Computed values

Task: estimate the HSE06 result for a C-for-Al substitution next to H at an interstitial site in α-Al$_{2}$O$_{3}$ (remark: the host may rearrange around C_Al–H_i(-3); the host may rearrange around C_Al(-2)).
Answer: E$_{b}$ (energy released on pairing) for C$_{Al}^{2-}$ + H$_{i}^{-}$ ⇌ (C$_{Al}$-H$_{i}$)$^{3-}$ 3.42 eV

Q: What does r²SCAN give for an Y-for-Zr substitution next to an Y-for-Zr substitution in m-ZrO$_{2}$?
A: The E$_{b}$ (energy released on pairing) for Y$_{Zr}^{-}$ + Y$_{Zr}^{-}$ ⇌ (Y$_{Zr}$-Y$_{Zr}$)$^{2-}$ is -0.15 eV.

Task: estimate the HSE06 result for a W-for-Hf substitution next to an Y-for-Hf substitution in ordered Hf$_{0.5}$Zr$_{0.5}$O$_{2}$ (space group #7) (ordered arrangement of the alloy atoms) (remark: the host may rearrange around Y_Hf(+1)).
Answer: E$_{b}$ (energy released on pairing) for Fermi level at the host's own trapped hole's level 0.06 eV

Task: estimate the PBE0 result for C on O's site next to N on O's site in monoclinic HfO2 (space group P21/c) (remark: a level of C_O–N_O may be missing).
Answer: E$_{b}$ (energy released on pairing) for C$_{O}^{4+}$ + N$_{O}^{-}$ ⇌ (C$_{O}$-N$_{O}$)$^{3+}$ 3.05 eV, E$_{b}$ (energy released on pairing) for C$_{O}^{3+}$ + N$_{O}^{-}$ ⇌ (C$_{O}$-N$_{O}$)$^{2+}$ 2.79 eV, E$_{b}$ (energy released on pairing) for C$_{O}^{2+}$ + N$_{O}^{-}$ ⇌ (C$_{O}$-N$_{O}$)$^{+}$ 2.53 eV and E$_{b}$ (energy released on pairing) for C$_{O}^{2-}$ + N$_{O}^{-}$ ⇌ (C$_{O}$-N$_{O}$)$^{3-}$ -0.54 eV